Computed values

- SrRuO3 in Imma: GGA-PBEsol unit cell volume (Z = 4) 238.1 Å³, volume per atom 11.90 Å³
- hexagonal La2O2S in P-3m1: r²SCAN conventional cell volume (5 atoms) 99.95 Å³
- TaNbV<sub>10</sub> in C2/m: PBEsol+SOC volume of the conventional unit cell 330.2 Å³, number of formula units Z 2, volume per atom 13.76 Å³
- KAg<sub>3</sub>ClF<sub>5</sub> in Pm: GGA-PBEsol conventional cell volume 176.4 Å³, number of formula units Z 1, volume per atom 17.64 Å³
- Ti<sub>2</sub>HgI<sub>2</sub>Br<sub>2</sub> in C2/m: LDA cell volume V (Z = 2) 376.8 Å³
- Ca<sub>3</sub>AsFBr<sub>2</sub> in P4/mmm: SevenNet-0 (machine-learned potential) volume of the unit cell 194.6 Å³, number of formula units Z 1
- In<sub>3</sub>PAs<sub>2</sub> in I-4m2: PET-OMAD-S (machine-learned potential) unit-cell volume (Z = 2) 327.2 Å³
- SnSiC<sub>2</sub> in P6<sub>3</sub>mc: PET-OMat-S (machine-learned potential) conventional cell volume 107.0 Å³, number of formula units Z 2, volume per atom 13.38 Å³
- CrFeNi2 in P4mm: GGA-PBE cell volume (4 atoms) 44.43 Å³, volume per atom 11.11 Å³
- BiCrO3 in R-3: r²SCAN+U unit cell volume (hexagonal axes) 461.7 Å³, number of atoms in the cell 30
- ZrVRu<sub>2</sub> in Fm-3m: GGA-PBEsol cell volume V (Z = 4) 239.7 Å³
- Ca<sub>4</sub>Cd<sub>4</sub>Si<sub>3</sub>Ge in I4mm: GGA-PBEsol unit cell volume 542.1 Å³, number of formula units Z 2
- CdHgS<sub>2</sub> in R3m: r²SCAN conventional cell volume (hexagonal axes) 309.7 Å³, number of formula units Z 3
- LaPdZnGa<sub>2</sub> in I-4m2: r²SCAN unit cell volume (10 atoms) 196.1 Å³
- MgMo<sub>2</sub>O<sub>7</sub> in R-3m: r²SCAN volume of the conventional unit cell (hexagonal axes) 626.1 Å³, number of formula units Z 3
- Pd3Te2Se2 in Cm: SevenNet-0 (machine-learned potential) cell volume V 305.5 Å³, number of formula units Z 2, volume per atom 21.82 Å³
- Sc<sub>12</sub>Ti<sub>12</sub>Ta<sub>8</sub>C<sub>31</sub> in Pm-3m: r²SCAN cell volume V (Z = 1) 713.2 Å³
- Ag2Be2SnS5 in P1: r²SCAN+rVV10 cell volume (20 atoms) 388.2 Å³
- Cs<sub>2</sub>CuBiF<sub>6</sub> in Fm-3m: GGA-PBEsol conventional cell volume (40 atoms) 725.1 Å³
- Zn<sub>3</sub>SeTe<sub>2</sub> in P3m1: PET-MAD-S 1.6 (machine-learned potential) unit-cell volume 159.4 Å³, number of formula units Z 1
- BaV<sub>2</sub>F<sub>7</sub> in C2/c: r²SCAN volume of the conventional unit cell 536.0 Å³, number of atoms in the cell 40
- Sc3Pd in Pnma: r²SCAN unit-cell volume 348.2 Å³, number of atoms in the cell 16
- hexagonal Ga<sub>2</sub>S<sub>3</sub>: GGA-PBEsol volume of the conventional unit cell 640.4 Å³, number of formula units Z 6, volume per atom 21.35 Å³
- CoRhGa<sub>2</sub> in Fm-3m: r²SCAN volume of the conventional unit cell 204.8 Å³, number of atoms in the cell 16